According to DFT (r2SCAN), the (201) surface of LaGaTcO5 in Pbam has a surface IP of 4.3 eV.

According to DFT (r2SCAN), the (11-20) surface of FrKI2 in R-3m (13.0 Å film) has a surface IP of 5.4 eV.

At the hybrid DFT (HSE06) level, a (10-12)-oriented surface of YCuZnAs2 in #156 (As-terminated, with Zn beneath, from the bulk band edges) shows a surface IP of 4.3 eV.

At the r2SCAN+U level, the (010) surface of HfV2O6 in C2/m (ending in HfV2O6 over HfV2O6, from the bulk band edges) shows a surface IP of 5.7 eV.

At the r2SCAN+rVV10 level, a (103)-oriented surface of V2O5 in #62 (terminated by 2 O (out of VO2), with O (out of VO2), O, O, V, V, VO (out of VO2), V (out of VO2) and 2 O beneath, from the bulk band edges) shows a surface IP of 8.8 eV.

At the DFT (r2SCAN) level, a (0001)-oriented surface of YF3 in #165 (terminated by 3 F, with F beneath, from the bulk band edges) shows a surface IP of 9.5 eV.

At the DFT (r2SCAN) level, a (011)-oriented surface of PdU2S4 in #43 (S-terminated, with Pd beneath, from the bulk band edges) shows a surface IP of 5.0 eV.

According to hybrid DFT (HSE06), a (111)-oriented surface of MnV4Se8 in #216 (V-terminated, with 3 Se beneath, from the bulk band edges) has a surface IP of 4.5 eV.

At the hybrid DFT (HSE06) level, a (100)-oriented surface of orthorhombic KCdF3 in #62 (terminated by 2 F, with K beneath, from the bulk band edges) shows a surface IP of 8.7 eV.

According to hybrid DFT (HSE06), a (101)-oriented surface of Li2SnF6 in #136 (F-terminated, with Li beneath, from the bulk band edges) has a surface IP of 10.8 eV.

According to DFT (r2SCAN), a (001)-oriented surface of Sr2GaNbO6 in #87 (GaNbO4-terminated, with Sr2O2 beneath, from the bulk band edges) has a surface IP of 6.5 eV.

At the hybrid DFT (HSE06) level, a (100)-oriented surface of FeGa3 in #136 (terminated by 2 Ga, with FeGa2 beneath, from the bulk band edges) shows a surface IP of 4.7 eV.

According to DFT (r2SCAN), the (11-20) surface of Ca4IrO6 in R-3c has a surface IP of 3.0 eV.

At the HSEsol level, a (10-11)-oriented surface of In2Te3 in #167 (9.2 Å film) (remark: doubtful: this k-mesh is coarse for a metal) shows a surface IP of 5.8 eV.

According to DFT (r2SCAN), the (100) surface of La3AcSi4O13 in P-1 has a surface IP of 5.8 eV.

According to hybrid DFT (HSE06), a (110)-oriented surface of MgBeO2 in #33 (O-terminated, with Be, O and Mg beneath, from the bulk band edges) has a surface IP of 7.4 eV.